DFT results

Compound	Symmetry	Theory	Result
KCaBi	F-43m	HSEsol	conventional cell volume 478.9 Å³; number of formula units Z 4; volume per atom 39.91 Å³
Na$_{2}$NiPdF$_{6}$	R3	r²SCAN+U	unit cell volume (hexagonal axes, Z = 6) 759.0 Å³
MoWS6	C2/m	GFN1-xTB (tight binding)	unit-cell volume 309.2 Å³; number of formula units Z 2; volume per atom 19.32 Å³
Tl$_{3}$NpTe$_{4}$	Cmmm	r²SCAN+rVV10	volume of the unit cell 549.4 Å³; number of formula units Z 2
Mg$_{4}$SO$_{3}$	Amm2	r²SCAN	volume of the conventional unit cell (16 atoms) 234.6 Å³; volume per atom 14.66 Å³
CI$_{4}$	I$\bar{4}$2m	HSE06+D3	conventional cell volume 406.8 Å³; number of formula units Z 2
La$_{4}$PtAsTe$_{2}$	P2/m	r²SCAN+rVV10	unit cell volume 250.3 Å³; number of atoms in the cell 8
rock-salt ScAs	Fm$\bar{3}$m	r²SCAN+rVV10	unit cell volume 162.6 Å³; number of atoms in the cell 8